Calculated properties

r2SCAN predicts that Ba3Pt4Zn2In2 [P-3m1] has a field gradient Vzz (Zn) of 8.95 ×10²¹ V/m², a field gradient's asymmetry (Zn) of 0.00, a quadrupole coupling size (Zn) of 26.4 MHz, a highest NQR line (Zn) of 7.92 MHz, a field gradient Vzz (In) of 5.29 ×10²¹ V/m² and a field gradient's asymmetry (In) of 0.00. r2SCAN gives ZnMnN [Cm] a field gradient Vzz (Zn) of -10.1 ×10²¹ V/m², a field gradient's asymmetry (Zn) of 0.09, a quadrupole coupling size (Zn) of 29.9 MHz, a highest NQR line (Zn) of 8.96 MHz, a field gradient Vzz (Mn) of -3.11 ×10²¹ V/m² and a field gradient's asymmetry (Mn) of 0.35.